DFT results

Task: estimate the r2SCAN+rVV10 result for MgB2C2 (Cmce).
Answer: shear modulus of elasticity 113 GPa and Young modulus 276 GPa

Q: What does r2SCAN give for Ti6Ni7Al16 (Fm-3m)?
A: The ωp is 2.4 eV, the square root of the mean-square Fermi velocity is 0.33 ×10⁶ m/s, the total density of states at EF (spin up + spin down) is 0.29 per eV per atom, the λep is 0.30, the λtr is 0.29 and the phonon energy at 50% of the integrated transport EPC strength λtr is 19 meV.

Q: What does r2SCAN give for Nb3Mo (Fm-3m)?
A: The average DOS within approximately ±0.2 eV of the Fermi level is 1.071 states/eV per atom, the ⟨vF⟩ is 5.895 10⁵ m/s, the directionally averaged bare plasma frequency is 8.623 eV and the ρ0λ averaged over transport directions is 4.928 10⁻¹⁶ Ω m².

Q: What does PBEsol give for ordered Cd1.5Hg0.5MnTe3 (P3m1) (remark: not the ground state)?
A: The lowest zone-centre optic mode frequency (negative when imaginary) is 16.46 cm^-1.